Computed values

BaSrTi2O6 in Cm by HSE06 → calculated band gap 3.6 eV [observed: Ba0.5Sr0.5TiO3 (alloy, Pm-3m): optical gap = 3.05 eV (film, spin-coated at 5500 rpm on Si, annealed at 850 C, Tauc plot from reflectance)]
C15H10KNO5 in P2_1, no. 4 by r2SCAN → r2SCAN gap without the coupling 2.20 eV
WC-type ZrS in P-6m2, -1% biaxial strain in the (10-10) plane by HISS → energy relative to the unstrained cell 3.453 meV/atom, mean in-plane stress, positive in tension -3.201 GPa
MgIn2SnN4 in I-42m, no. 121, on the lattice of MgGa2SnN4 by N12 (remark: doubtful) → mean electronic relative permittivity 6.422, long-wavelength refractive index (mean over directions) 2.534
CaNiSbO(PO4)2 in Pnma, no. 62 by r²SCAN+U → electron mass (along b) 0.67 m_e, electron mass (along c) 18 m_e
Sr5Te4Se in I4/mmm, no. 139 by r²SCAN+rVV10 → energy above hull 19 meV/atom, cohesive energy 4.33 eV/atom, density 4.77 g/cm³, formation energy with spin-orbit coupling -2.084 eV/atom
Sr2CrO4 in P2_1/m, no. 11 by r²SCAN+U shifted to the HSE06 gap → refractive index at 589 nm (nearly perpendicular to the ab plane) 1.88, refractive index at 589 nm (along b) 1.90, refractive index at 589 nm (at 3° from a) 2.02
ZnRh2In in Fm-3m, on the lattice of LiRh2In by CHGNet 0.3.0 (machine-learned potential) (remark: without LO-TO splitting) → highest zone-center phonon 135 cm-1
MgCo2IrC in P4/mmm, no. 123, 193Ir Mössbauer parameters by r2SCAN → isomer shift against Ir metal (Ir) 0.04 mm/s
Ca3AsN in Pnma, no. 62, C on the N site, in the growth that favours it most by r²SCAN with HSE06 band edges → formation energy with Fermi level in mid gap 1.70 eV
TiMn2B4 in Immm, (114) surface by r2SCAN → work function 4.4 eV
ZrVSn in I4/mmm by r2SCAN → formation energy -0.4 eV/atom